## Al₂CS (space group I4̄2d, no. 122)
r2SCAN results
maximum polar-mode LO frequency ωLO: 852 cm⁻¹

## Fe(SO4)F (space group C2/c)
r2SCAN+U and HSE06 results
maximum polar-mode LO frequency ωLO: 1266 cm⁻¹

## Rb₃ZnBr₅ (space group Pnma, no. 62)
r2SCAN and r2SCAN+rVV10 results
maximum polar-mode LO frequency ωLO: 245 cm⁻¹

## alluaudite-like Na₃In₂(PO₄)₃
r2SCAN results
maximum polar-mode LO frequency ωLO: 1174 cm⁻¹

## Mg3BiSb (space group P-1)
r2SCAN and r2SCAN+rVV10 results
maximum polar-mode LO frequency ωLO: 289 cm⁻¹

## Sr₃MnTi₂O₉ (space group P3̄m1, no. 164)
r2SCAN+U and HSE06 results
maximum polar-mode LO frequency ωLO: 836 cm⁻¹

## ZrAsO₄ (space group Cm, no. 8)
r2SCAN results
maximum polar-mode LO frequency ωLO: 990 cm⁻¹

## La₂MgTiO₆ (space group R3̄, no. 148)
r2SCAN results
remark: has imaginary modes
maximum polar-mode LO frequency ωLO: 697 cm⁻¹

## TaSb₃O₈ (space group Pc, no. 7)
r2SCAN results
maximum polar-mode LO frequency ωLO: 883 cm⁻¹

## BaSn₂O₃ (space group C2/c, no. 15)
r2SCAN results
maximum polar-mode LO frequency ωLO: 673 cm⁻¹

## RbMnAs (space group P4/nmm, no. 129)
r2SCAN+rVV10 and HSE06 results
maximum polar-mode LO frequency ωLO: 231 cm⁻¹

## K₄ZnAs₂ (space group R3̄m, no. 166)
r2SCAN and r2SCAN+rVV10 results
maximum polar-mode LO frequency ωLO: 346 cm⁻¹

## CsLi2Cl3 (space group Pbcn)
r2SCAN and r2SCAN+rVV10 results
maximum polar-mode LO frequency ωLO: 454 cm⁻¹